DFT results

[r²SCAN] Heusler Ni2MnGe: strongest Raman line = 148 cm-1
[r²SCAN] CsRb2PtO4 in No. 71: net moment = 0.00 μB per atom
[r²SCAN] Sc5Cu4Zn in No. 123: width of hyperbolic range = 0.00 eV, mean interband ε2 from 800 to 2500 nm = 21
[r²SCAN] (100) Pt2PdSn surface in No. 123, top layer PtPd, then PtSn: work function = 5.21 eV
[r²SCAN] NiCr2Se4 in No. 12: largest spin moment within a sphere = 2.81 μB
[r2SCAN with HSE06 band edges] B20 RuGe in No. 198, Sb on the Ge site (Sb(Ge)), under the most favorable growth conditions for the defect (remark: further charges may be stable): formation energy with Fermi level at valence band top (charge +1) = 0.60 eV
[r²SCAN] Rb3BeF5 in No. 140: electron mass (in the ab plane) = 0.51 m_e, electron mass (along c) = 0.49 m_e
[r²SCAN] (11-20) SZO surface in No. 167: surface energy = 1.29 J/m²
[r²SCAN] Sr3Ag4Zn4 in No. 71: elastic constant (C44) = 16.6 GPa, elastic constant (C55) = 16.5 GPa, elastic constant (C66) = 17.0 GPa
[r²SCAN] Ba2Al2Sn5 in P4/mmm: field gradient Vzz (Al) = -1.11 ×10²¹ V/m², field gradient's asymmetry (Al) = 0.00, quadrupole coupling size (Al) = 3.94 MHz, highest NQR line (Al) = 1.18 MHz
[r²SCAN] RuPt4Pd in P4/mmm, (110) surface, 7.7 Å film: surface energy = 2.20 J/m²
[HSE] C10H8BrN3O2 in No. 2: calculated band gap = 3.35 eV
[r²SCAN] Cu9ZnAl2 in No. 123: colour CIELAB (L*) = 82, colour CIELAB (a*) = 21, colour CIELAB (b*) = 14, colour CIELAB (C*) = 25
[GGA-PBEsol] Ag2In5 in No. 12, at the lattice parameters of Cu2In5: calculated band gap = 0.00 eV
[r2SCAN+rVV10] Sr2MnHfSe5 in No. 36: quadrupole coupling size (Hf) = 1278 MHz, highest NQR line (Hf) = 272 MHz
[HSE] β-silicon nitride, H–Al defect pair (H(i)–Al(Si)) (remark: shallow levels aren't counted): highest stable charge = 0 e, lowest stable charge = -2 e
[r²SCAN] Na2RuO3 in No. 15: hole mass (along b) = 4.7 m_e, hole mass (along a) = 10 m_e
[r²SCAN] NiIr5S8 in F-43m: field gradient Vzz (Ni) = 0.00 ×10²¹ V/m²
[r²SCAN] Sc4SbS2 in No. 11: density of states within about 0.4 eV of the Fermi level = 0.547 states/eV per atom
[r²SCAN] NaBeSb in No. 194 (remark: without LO-TO splitting): top optical phonon = 529 cm⁻¹
[r²SCAN] Li4SmEr3Se8 in R-3m: energy of formation = -1.95 eV per atom
[r²SCAN] Sr2CuPdO4 in P4/mmm: bulk modulus = 124 GPa
[r²SCAN] KC3O5N4H in P-1: rms displacement at 298 K (H, a) = 0.240 Å, rms displacement at 298 K (H, b) = 0.223 Å, rms displacement at 298 K (H, c) = 0.271 Å
[GGA-PBEsol] CoAu2In2 in P3m1: volume = 18.6 Å³ per atom
[r²SCAN] Hf2V4Al3C3 in No. 15: states at the Fermi level per eV per atom of its element (Hf 5d) = 0.44, states at the Fermi level per eV per atom of its element (V 3d) = 1.02, states at the Fermi level per eV per atom of its element (Al 3p) = 0.11, states at the Fermi level per eV per atom of its element (C 2p) = 0.070
[r2SCAN with HSE06 band edges] Zn2MoO4(TeO3) in No. 4, H interstitial defect (H(i)): emission width at 300 K (hole capture at charge 0) = 0.66 eV
[HSE] Cu3Sc3SiSe8 in No. 81, -2.4% (001) biaxial strain: volume = 24.7 Å³ per atom
[r2SCAN+rVV10] P42/mnm TaO2(100) on C2/c Ba2ZnO3(010): shortest distance across = 2.79 Å, interface dipole = 2.05 eV
[optB88-vdW] Nb2W2Se7Te in No. 1, S on the Se site (S(Se)) (site 3 of 7), 1-in-14 replacement (remark: doubtful: it includes the strain energy of another functional's geometry): substitution energy = -0.63 eV
[HSE06+D3(BJ)] aluminum monotelluride in No. 216 (remark: doubtful: it includes the strain energy of another functional's geometry): energy of formation = 0.22 eV per atom
[r2SCAN+rVV10 with HSE06 band edges] Co(0001) on Sn-ended SrSnO3(010) (orthorhombic perovskite structure): electron barrier = 1.17 eV
[HSE06 with r2SCAN's spin-orbit shift] MgAl2S4 on SnSe2: calculated lower sheet's gap = 1.45 eV, calculated upper sheet's gap = 3.02 eV